With PBE, we obtain for BeLa2Sb2Se (P-6m2) a cell volume V (6 atoms) of 218.8 Å³ and a volume per atom of 36.46 Å³.